## AuBi (Cmcm)
PBEsol results
lowest q = 0 optical phonon frequency ν_opt (minus sign if imaginary): 47.17 cm⁻¹
mean coefficient of linear thermal expansion at room temperature: 9.684 ×10⁻⁶ K⁻¹
overall Grueneisen parameter (T = 300 K): 0.834
constant-pressure heat capacity at room temperature: 50.18 J/(mol K)
entropy at 298.15 K: 107.10 J/(mol K)

## Yb2ZnOsO6 (C2/m)
r2SCAN results
distance to the convex hull: 81 meV/atom
E_coh: 5.39 eV atom⁻¹
DOS(E_F): 0.97 per eV per atom
unrenormalized Sommerfeld coefficient γ_0: 22.8 mJ/(mol K²)
crystal density: 9.90 g/cm³
formation energy with SOC: -2.338 eV atom⁻¹

## Cr2PdB2 (Immm)
PBEsol+DMFT results
remark: not the ground state
electronic heat capacity coefficient: 10.825 mJ/(mol K²)

## Co3InGe2 (P6/mmm)
r2SCAN results
distance to the convex hull: 12 meV/atom
E_coh: 4.12 eV atom⁻¹
DOS(E_F): 0.33 per eV per atom
unrenormalized Sommerfeld coefficient γ_0: 4.62 mJ/(mol K²)
crystal density: 8.25 g/cm³

## GaSbO4 (P2_1/c), element: Ga
harmonic phonons in HSE06 (as a correction to r2SCAN's) results
upper-to-lower edge frequency ratio of the lowest phonon band gap (HSE06, 1 if no gap): 1
vibrational zero-point energy (ZPE) with the HSE06 hybrid functional: 76.4 meV/atom
phonon entropy at 298 K calculated with the HSE06 hybrid functional: 96.6 J/(mol K)
C_V (298 K, harmonic, HSE06): 106.8 J/(mol K)
average vibrational frequency of Ga (HSE06): 224 cm⁻¹
average Ga force constant calculated with the HSE06 hybrid functional: 253.5 N/m

## MnU2O2Se3 (I4/mmm)
r2SCAN results
distance to the convex hull: 45 meV/atom
E_coh: 5.65 eV atom⁻¹
DOS(E_F): 0.43 per eV per atom
unrenormalized Sommerfeld coefficient γ_0: 8.00 mJ/(mol K²)
crystal density: 8.62 g/cm³
formation energy with SOC: -2.219 eV atom⁻¹

## CaYPtCu (Amm2)
r2SCAN results
distance to the convex hull: 44 meV/atom
E_coh: 4.65 eV atom⁻¹
DOS(E_F): 0.69 per eV per atom
unrenormalized Sommerfeld coefficient γ_0: 6.48 mJ/(mol K²)
crystal density: 7.17 g/cm³
formation energy with SOC: -0.689 eV atom⁻¹

## Mg2PSe (R3m)
r2SCAN results
S_vib(50 K): 8.8 J/(mol K)
S_vib(100 K): 34.8 J/(mol K)
S_vib(200 K): 83.6 J/(mol K)
S_vib(298 K): 118.4 J/(mol K)
S_vib(600 K): 184.8 J/(mol K)
S_vib(1000 K): 235.2 J/(mol K)

## C10H20CaN2O8S2 (P-1)
r2SCAN+rVV10 results
heat capacity at 50 K and constant volume: 95 J/(mol K)
heat capacity at 100 K and constant volume: 194 J/(mol K)
heat capacity at 200 K and constant volume: 314 J/(mol K)
heat capacity at 298 K and constant volume: 413 J/(mol K)
heat capacity at 600 K and constant volume: 658 J/(mol K)
heat capacity at 1000 K and constant volume: 830 J/(mol K)

## Ni8CuRhAl10 (I4/mmm), +1.5% biaxial strain parallel to (001)
PBEsol+DMFT results
electronic heat capacity coefficient: 21.42 mJ/(mol K²)

## Ta2Cr3Ge (P63/mmc)
r2SCAN results
distance to the convex hull: 34 meV/atom
E_coh: 5.20 eV atom⁻¹
DOS(E_F): 0.31 per eV per atom
unrenormalized Sommerfeld coefficient γ_0: 4.38 mJ/(mol K²)
crystal density: 11.76 g/cm³
formation energy with SOC: -0.164 eV atom⁻¹

## YbPo (Fm-3m)
r2SCAN+rVV10 results
E_coh: 3.85 eV atom⁻¹
DOS(E_F): 0.28 per eV per atom
unrenormalized Sommerfeld coefficient γ_0: 1.32 mJ/(mol K²)
crystal density: 9.65 g/cm³
formation energy with SOC: -1.354 eV atom⁻¹

## BNSO3F4 (P-1)
a learned potential, harmonic, at constant volume, on a structure that the potential relaxed and DFT didn't results
lattice specific heat C_v at 298 K (harmonic phonons, ML potential): 178 J/(mol K)

## MoIr3Si5 (P3m1)
PBEsol+DMFT results
electronic heat capacity coefficient: 2.871 mJ/(mol K²)

## CrFe5Al4 (P4/mmm), ε_[001] = +1.5%, uniaxial
PBEsol+DMFT results
electronic heat capacity coefficient: 47.73 mJ/(mol K²)

## La3Zn8 (Immm)
r2SCAN results
distance to the convex hull: 27 meV/atom
E_coh: 2.50 eV atom⁻¹
DOS(E_F): 0.76 per eV per atom
unrenormalized Sommerfeld coefficient γ_0: 19.8 mJ/(mol K²)
crystal density: 6.54 g/cm³